Ca2AuSb (calcium gold antimonide) [Amm2] | r2SCAN+rVV10 | nearest neighbours (Au–Sb): 2.97 Å | nearest neighbours (Ca–Au): 3.06 Å
Ca5Au4Ge [P4/mmm] | DFT (r2SCAN) | nearest neighbours (Ca–Au): 3.11 Å | nearest neighbours (Ca–Ge): 3.14 Å
intermetallic BaCa2Al9 [R-3m] | DFT (r2SCAN) | nearest neighbours (Al–Al): 2.75 Å | nearest neighbours (Ca–Al): 3.28 Å | nearest neighbours (Ba–Al): 3.33 Å
VCsOF3 [Pbam] | r2SCAN+U | nearest neighbours (V–O): 1.60 Å | nearest neighbours (V–F): 1.88 Å | nearest neighbours (Cs–F): 3.07 Å
Y3PdAg [P-1] | DFT (r2SCAN) | nearest neighbours (Ag–Ag): 2.82 Å | nearest neighbours (Y–Pd): 2.83 Å
Fr2YbAgBr6 (francium ytterbium silver bromide) [Fm-3m] | r2SCAN+rVV10 | nearest neighbours (Yb–Br): 2.75 Å | nearest neighbours (Ag–Br): 2.80 Å | nearest neighbours (Fr–Br): 3.93 Å
CrCo2Ir [Ama2] | DFT (r2SCAN) | nearest neighbours (Co–Co): 2.50 Å | nearest neighbours (Cr–Ir): 2.54 Å
PdY6Se2S3 [C2/m] | DFT (r2SCAN) | nearest neighbours (Y–S): 2.74 Å | nearest neighbours (Y–Pd): 2.80 Å | nearest neighbours (Y–Se): 2.88 Å
LuCsPo2 [R-3m] | r2SCAN+rVV10 | nearest neighbours (Lu–Po): 3.13 Å | nearest neighbours (Cs–Po): 3.82 Å
KHfS3 (potassium hafnium sulfide) [C2/c] | r2SCAN+rVV10 | nearest neighbours (S–S): 2.12 Å | nearest neighbours (Hf–S): 2.41 Å | nearest neighbours (K–S): 3.05 Å
MnPb3Br6Cl2 [C2/m] | r2SCAN+U+rVV10 | nearest neighbours (Mn–Br): 2.70 Å | nearest neighbours (Pb–Cl): 2.88 Å
C8H10FN3O5 [P21] | r2SCAN+rVV10 | nearest neighbours (C–F): 1.39 Å
Mn4Ir7Ge6 [Im-3m] | DFT (r2SCAN) | nearest neighbours (Ir–Ge): 2.47 Å | nearest neighbours (Mn–Ir): 2.84 Å
intermetallic Ti2FeCo [Fm-3m] | DFT (r2SCAN) | nearest neighbours (Ti–Co): 2.58 Å | nearest neighbours (Ti–Fe): 2.58 Å
TlCuF5 (thallium copper fluoride) [C2/c] | r2SCAN+U | nearest neighbours (Cu–F): 1.91 Å | nearest neighbours (Tl–F): 2.02 Å
trivanadium tetrasulfide [P63/m] | DFT (r2SCAN) | nearest neighbours (V–S): 2.38 Å